{"compound": "La₃Ga₂CrO₉", "space_group": "P-3m1", "method": "r2SCAN+U", "hull distance [meV atom⁻¹]": 42, "D_calc [g/cc]": 7.14}
{"compound": "C17H16N2O5", "space_group": "Cc", "method": "r2SCAN+rVV10 shifted to the HSE06 gap", "n at 589 nm along the indicatrix axis 19° from the crystallographic c axis": 1.65, "real part of the refractive index for E ∥ b at 589 nm": 1.82, "index of refraction at 589 nm along a principal axis tilted 24° from a": 1.92}
{"compound": "Cu₂CdGeTe₄(110)/KPrTe₂(10-11) heterojunction", "method": "r2SCAN+rVV10 with HSE06 band edges", "remark": "4f levels left out", "VBO (film − the substrate) [eV]": 0.625, "CBO (film − the substrate) [eV]": -0.451}
{"compound": "amorphous Ge37S38Te25", "method": "r2SCAN+rVV10", "remark": "a learned potential made the glass", "material density [g/cc]": 4.087, "Young's modulus [GPa]": 23.877, "average number of nearest neighbors per atom": 2.747, "bond length (mean) [Å]": 2.412, "energy of formation [eV per atom]": -0.136}
{"compound": "ZnMnF₄", "space_group": "P2₁/c", "method": "r2SCAN+U and HSE06", "static k value": 7.6}
{"compound": "Rh₂Au", "space_group": "P-3m1", "system": "(01-14)-oriented surface", "method": "r2SCAN meta-GGA", "γ_surf [J/m2]": 1.76}
{"compound": "Na4La3CeS8", "space_group": "R-3m", "method": "r2SCAN+rVV10", "average frequency weighted by the Na partial VDOS [1/cm]": 142, "average frequency weighted by the La partial VDOS [1/cm]": 115, "average frequency weighted by the Ce partial VDOS [1/cm]": 114, "average frequency weighted by the S partial VDOS [1/cm]": 204}
{"compound": "Cd₂SnAs₄", "space_group": "Pnma", "method": "r2SCAN+rVV10", "elastic stiffness C44 [GPa]": 22.1, "elastic stiffness C55 [GPa]": 23.6, "elastic stiffness C66 [GPa]": 12.5}